## magnesium cadmium tin phosphide MgCdSn2P4 [I-4], (101) facet, outermost layer half a layer of P, subsurface Mg, from the bulk band edges
r²SCAN+rVV10 results
conduction band minimum below the vacuum level: 3.52 eV

## MgAl2H8 [P-3m1], holes
HSE06 with spin–orbit coupling results
900 K Seebeck coefficient when doped to 1e+18 carriers per cubic centimeter: 825 μV/K
900 K Seebeck coefficient when doped to 1e+19 carriers per cubic centimeter: 626 μV/K
900 K Seebeck coefficient when doped to 1e+20 carriers per cubic centimeter: 428 μV/K
900 K Seebeck coefficient when doped to 1e+21 carriers per cubic centimeter: 233 μV/K

## AgMg2InTe4 [I-42m], Li on Mg's site, in the growth that favours it most
r²SCAN+rVV10 with HSE06 band edges results
defect formation energy of the 0 charge state for EF at the valence band edge: 1.08 eV
defect formation energy of the -1 charge state for EF at the valence band edge: 1.23 eV

## yttrium thorium cobalt carbide Y5ThCo3C6 [Imm2], double counting: fixed, bands: r2scan, kelvin: 600
r²SCAN+DMFT at 600 K with a fixed double counting results
minimum of the magnetic-ion character at the VBM and at the CBM (DMFT, 0 if gapless or if the gap is set by a wide band): 0.00 %

## cesium indium telluride CsInTe2 [I-4m2]
r2SCAN results
ΔHf: -0.88 eV atom⁻¹

## Ba4SiGeO8 [Pmn2_1]
SevenNet-0 (machine-learned potential) results
remark: doubtful: the cell and its end members may not have kept one structure
enthalpy of mixing ΔH_mix from the Pnma end members Ba2SiO4 and Ba2GeO4: 3.143 meV/atom

## potassium palladium selenide K2PdSe2 [Immm]
r²SCAN with spin–orbit coupling results
remark: The undoped crystal's own electrons and holes change the coefficient by 10 μV/K or more up to 10¹⁹ per cm³ at 900 K, and the second set's often at heavier doping and lower temperature too. Those values, of which some even have their sign reversed, hang on the gap, and on giving electrons and holes the same relaxation time. r2SCAN usually makes a gap too narrow. HSE06 gives these bands a gap of 1.62 eV
intrinsic Seebeck coefficient along the a axis at 600 K: -393 μV/K
intrinsic Seebeck coefficient along the a axis at 900 K: -266 μV/K
Seebeck coefficient Sb of the undoped material at 600 K: -766 μV/K
Seebeck coefficient Sb of the undoped material at 900 K: -541 μV/K
c-axis Seebeck coefficient αc (undoped, T = 600 K): 463 μV/K
c-axis Seebeck coefficient αc (undoped, T = 900 K): 424 μV/K

## Y3Ag2Ga4 [C2/m]
r2SCAN results
unscreened plasma frequency: 3.40 eV
RMS Fermi velocity: 4.85 ×10⁵ m/s
ρ0λ product: 21.9 ×10⁻¹⁶ Ω m²
minimum plasma energy ħω_p: 2.81 eV
largest principal plasma frequency: 4.00 eV
product of bulk resistivity and mean free path (ρ0λ) along the optimal axis: 15.5 ×10⁻¹⁶ Ω m²

## Ta2Mn3Al intermetallic [R-3m], (11-20) facet
r2SCAN results
work function Φ: 3.95 eV

## Fe2O(SO4)2 [Cmce], (010) surface
r²SCAN+U results
surface energy per unit area: 0.54 J/m2

## 4H-Ge
r²SCAN with spin–orbit coupling results
remark: The undoped crystal's own electrons and holes change the coefficient by 10 μV/K or more up to 10¹⁸ per cm³ at 300 K, up to 10¹⁹ at 600 K and up to 10²⁰ at 900 K, and the second set's often at heavier doping and lower temperature too. Those values, of which some even have their sign reversed, hang on the gap, and on giving electrons and holes the same relaxation time. r2SCAN usually makes a gap too narrow
intrinsic carrier concentration at 300 K: 9.3e+16 per cm³
intrinsic carrier concentration at 600 K: 1.9e+18 per cm³
intrinsic carrier concentration at 900 K: 8.7e+18 per cm³

## Na5GeAs3 [P2_1/c]
HSE06 results
calculated direct gap Eg^dir: 1.27 eV
calculated Eg^SOC: 1.23 eV

## tantalum vanadium carbide TaVC2 [Pmmn]
TM results
volume: 10.1 Å³ per atom

## Ta2Nb5Ga intermetallic [I4/mmm]
r2SCAN results
Bader volume averaged over Ta sites: 18.5 Å3
Bader volume averaged over Nb sites: 17.4 Å3
Bader volume averaged over Ga sites: 18.3 Å3

## lithium protactinium sulfide Li2PaS3 [C2/m]
HSE06 results
calculated energy gap: 1.93 eV

## CdxMg1−xS (x = 0.1875)/HgxMg1−xS (x = 0.0625) heterojunction (substrate: GaAs(001))
HSE06 with spin–orbit coupling results
conduction band offset of the second layer with respect to the first layer: -0.082 eV
valence band offset of the first layer with respect to the second layer: 0.002 eV
calculated Eg(first layer): 3.889 eV
calculated Eg(second layer): 3.809 eV

## W3NbS3Se5 [P3m1], P = 3 GPa
LDA results
calculated energy gap: 0.00 eV

## Cd2Mg2TeSe3 [C2]
r²SCAN+rVV10 results
root-mean-square displacement of magnesium atoms along a at 298 K: 0.130 Å
root-mean-square displacement of magnesium atoms along b at 298 K: 0.132 Å
root mean square atomic displacement (Mg, ∥ c, 298 K): 0.133 Å
root-mean-square displacement of cadmium atoms along a at 298 K: 0.142 Å
root-mean-square displacement of cadmium atoms along b at 298 K: 0.144 Å
root mean square atomic displacement (Cd, ∥ c, 298 K): 0.143 Å

## BiTeO3F [P2_1/m]
r2SCAN results
electron DOS effective mass: 1.3 m_0
conduction-band effective DOS at 300 K: 3.8e+19 per cm³
energy separation to the next conduction band: 0.30 eV
valence-band hole effective mass: 1.6 m_0
mh* (DOS): 4.7 m_0
valence-band effective DOS at 300 K: 2.6e+20 per cm³

## yttrium scandium tin nitride Y2Sc2Sn2N [I4/mmm]
r2SCAN results
imaginary part of the dielectric constant due to interband transitions at 0.5 eV: 25
imaginary part of the dielectric constant due to interband transitions at 0.75 eV: 22
imaginary part of the dielectric constant due to interband transitions at 1 eV: 19
imaginary part of the dielectric constant due to interband transitions at 1.25 eV: 16
imaginary part of the dielectric constant due to interband transitions at 1.5 eV: 15
imaginary part of the dielectric constant due to interband transitions at 2 eV: 16

## strontium antimonide SrSb [P-62m]
r²SCAN+rVV10 results
unscreened plasma frequency: 0.27 eV
RMS Fermi velocity: 2.53 ×10⁵ m/s
minimum plasma energy ħω_p: 0.13 eV
largest principal plasma frequency: 0.43 eV
product of bulk resistivity and mean free path (ρ0λ) along the optimal axis: 916 ×10⁻¹⁶ Ω m²

## Ni2Pt3Zn intermetallic [P4/mmm], (100) facet, outermost layer half a layer of Pt, subsurface Ni2Zn
r2SCAN results
surface energy per unit area: 1.99 J/m2

## chromium ruthenium boride CrRuB8 [Fdd2]
r2SCAN results
rigidity modulus: 214 GPa
elastic modulus: 511 GPa

## PdPbIO6 [C2]
r2SCAN results
Pd-site μ_spin magnitude (incl. SOC): 0.54 Bohr magnetons

## Al2Ga2BP5 [R3m]
HSE06 results
remark: doubtful: it includes the strain energy of another functional's geometry
ΔHf: -0.42 eV atom⁻¹

## SnBa3Sb2O9 [P-3m1]
r2SCAN results
T_vis of a 10 nm film: 89 %
spectral width of the hyperbolic regime: 0.00 eV
mean imaginary dielectric constant ε₂ due to interband transitions at wavelengths of 800 to 2500 nm: 14

## zirconium palladium antimonide ZrPdSb [Pnma]
r2SCAN results
elastic stiffness constant C11: 178 GPa
elastic stiffness constant C12: 124 GPa
elastic stiffness constant C13: 91.0 GPa
elastic stiffness constant C22: 182 GPa
elastic stiffness constant C23: 126 GPa
elastic stiffness constant C33: 213 GPa

## La2Cu2O5 [C2/c]
r²SCAN+U results
rigidity modulus: 63.8 GPa
elastic modulus: 167 GPa

## lead cadmium bromide PbCd2Br6 [C2/m]
r²SCAN+rVV10 results
mean energy of the filled bromine 4p states measured from the valence band edge: -1.90 eV

## Zr8CoNi2 intermetallic [I4/mmm]
r2SCAN results
partial DOS of Zr 4d states at EF per eV and Zr atom: 0.82
partial DOS of Co 3d states at EF per eV and Co atom: 0.44
partial DOS of Ni 3d states at EF per eV and Ni atom: 0.61

## TlPuSiS4 [P-1]
r²SCAN+rVV10 results
spin splitting between the valence band edges: 1.05 eV
energy of the other spin channel's band edge above the conduction band minimum: 1.07 eV

## sodium scandium vanadium chloride NaScVCl6 [P-31c]
r²SCAN+U results
electric field gradient Vzz at Na: -0.167 ×10²¹ V/m²
(Vxx − Vyy)/Vzz at the Na site: 0.00
Na quadrupolar coupling magnitude: 0.421 MHz
frequency of the uppermost Na NQR line: 0.211 MHz
electric field gradient Vzz at Sc: 0.177 ×10²¹ V/m²
(Vxx − Vyy)/Vzz at the Sc site: 0.00